DFT results

Ba3WO6 in Fm-3m, at 5 GPa by MACE-MPA-0 (machine-learned potential) -> volume 17.3 Å³ per atom
trigonal Ti2MoSe2Te4 in P3m1, No. 156 by r2SCAN+rVV10 -> lattice constant a 3.586 Å, lattice constant c 20.86 Å, density 6.147 g/cm³, mean distance to the nearest neighbour 2.693 Å
orthorhombic Sm4EuNi3C in Pmmn, No. 59 by r2SCAN -> density 7.34 g/cm³, energy above competing phases 58 meV/atom, states at Fermi level 0.73 per eV per atom
monoclinic SbVS4 in P2/m, No. 10, nanosheet, 2 monolayers by rev-vdW-DF2 -> cleavage energy 0.29 J/m²
monoclinic ordered WTe0.75Se1.25 in Cm, No. 8 by PBEsol -> computed band gap 0.84 eV
tetragonal Hf2FeRh in P4/mmm, No. 123 by r2SCAN -> electrons per atom (filled shells, Hf 5d) 3.0, band centre from the Fermi level (filled shells, Hf 5d) -2.78 eV, electrons per atom (filled shells, Fe 3d) 6.9, band centre from the Fermi level (filled shells, Fe 3d) -1.81 eV, electrons per atom (filled shells, Rh 4d) 8.3, band centre from the Fermi level (filled shells, Rh 4d) -3.40 eV
tetragonal CaRh4In8 in I4/mmm, No. 139 by r2SCAN -> reflectance (450 nm) 39 %, reflectance (550 nm) 45 %, reflectance (633 nm) 54 %, reflectance (650 nm) 55 %
rhombohedral Rb3K3SrI8 in R-3m, No. 166 by r2SCAN+rVV10 -> energy above hull 13 meV/atom, cohesive energy 3.00 eV/atom, density 3.39 g/cm³, formation energy with spin-orbit coupling -1.729 eV/atom
Mg3Ni4P4 in Immm by r2SCAN -> elastic constant (C11) 243 GPa, elastic constant (C12) 75.2 GPa, elastic constant (C13) 80.0 GPa, elastic constant (C22) 279 GPa, elastic constant (C23) 79.3 GPa, elastic constant (C33) 258 GPa
tetragonal SrPt2P2 in P4/nmm, No. 129 by r2SCAN -> states at the Fermi level 0.66 per eV per atom
cubic DyCu6O8Cl in Fm-3m, No. 225 by r2SCAN, with independent particles -> film's extinction coefficient k at 193 nm 0.76, film's refractive index n at 193 nm 1.87
ZrInAl2 in I-4m2 by r2SCAN -> volume 19.0 Å³ per atom
tetragonal NbNi2Ru in P4/mmm, No. 123 by r2SCAN -> unscreened plasma energy of free electrons 4.18 eV, least unscreened plasma energy over polarisations 3.70 eV, lowest plasmon 9.16 eV, plasmonic quality −ε1/ε2 at 633 nm 0.11, sunlight absorbed by an opaque piece 35 %, daylight through a 10 nm film 10 %
triclinic Fe9Ti7O24 in P1, No. 1 by HSE06 -> sizes of the largest moments within atomic spheres (Fe) 3.96 μB
orthorhombic Er2HfS5 in Pnma, No. 62, missing sulfur atom, Wyckoff position 8d at (0.1, 0.04, 0.66) by r2SCAN with HSE06 band edges (remark: further charges may be stable) -> zero phonon line (hole capture at charge +1) 1.70 eV, mean phonon energy (hole capture at charge +1) 22 meV
trigonal Sc2Pd5Bi3 in P3m1, No. 156 by r2SCAN+rVV10 -> formation energy -0.63 eV per atom
orthorhombic BaCaMg in Imma, No. 74 by PBEsol -> volume 40.2 Å³ per atom
monoclinic Y2Ru2In3 in C2/m, No. 12 by r2SCAN -> plasma frequency 3.28 eV, rms Fermi velocity 3.99 ×10⁵ m/s, resistivity times mean free path 19.7 ×10⁻¹⁶ Ω m², lowest plasma frequency 2.84 eV, highest plasma frequency 3.69 eV, resistivity times mean free path along best axis 16.5 ×10⁻¹⁶ Ω m²
monoclinic MgSn2F6 in P21/c, No. 14, valence-band holes by r2SCAN with spin–orbit coupling -> Seebeck coefficient at 600 K (doping 1e+18 per cm³) 799 μV/K, Seebeck coefficient at 600 K (doping 1e+19 per cm³) 601 μV/K, Seebeck coefficient at 600 K (doping 1e+20 per cm³) 403 μV/K, Seebeck coefficient at 600 K (doping 1e+21 per cm³) 205 μV/K
tetragonal LaNiGeN in P4/nmm, No. 129 by PBEsol -> volume 15.7 Å³ per atom
monoclinic MgSiS3 in P21/m, No. 11 by r2SCAN+rVV10 -> energy above hull 106 meV/atom, cohesive energy 4.23 eV/atom, density 2.30 g/cm³
KAs4O6I in P6/mmm, holes by r2SCAN with spin–orbit coupling -> Seebeck coefficient at 900 K (doping 1e+18 per cm³) 724 μV/K, Seebeck coefficient at 900 K (doping 1e+19 per cm³) 526 μV/K, Seebeck coefficient at 900 K (doping 1e+20 per cm³) 328 μV/K, Seebeck coefficient at 900 K (doping 1e+21 per cm³) 132 μV/K
Cd0.4375Mg0.5625S0.0625Te0.9375/CdTe heterojunction, strained to CdTe (001) by HSE06 with spin–orbit coupling -> electron barrier from the first layer into the second -0.447 eV, hole barrier from the first layer into the second -0.349 eV, computed first layer's gap 2.063 eV, computed second layer's gap 1.266 eV
orthorhombic PdGeS in Pca21, No. 29, absolute temperature 600 K by r2SCAN -> median free path (heat carriers) 54 nm, median speed (heat carriers) 2.7 km/s, median lifetime (heat carriers) 16 ps